Simulation summary

BEEF-vdW gives IrCo₃Rh₈Mo₄ [Cm, No. 8] (remark: another spin order may be lower) a magnetic moment per formula unit of 3.07 μB.
DFT (r2SCAN) predicts that SnSrF₄ [P4/nmm, No. 129] has a magnetic moment per formula unit of 0.00 μB.
DFT (r2SCAN) gives RuCa₄N₄ [P1̄, No. 2] a net moment of 0.00 μB per formula unit.
DFT (r2SCAN) predicts that Nb₃Ba₂RbO₁₀ [P4/mmm, No. 123] has a total spin moment of 0.00 μB per formula unit.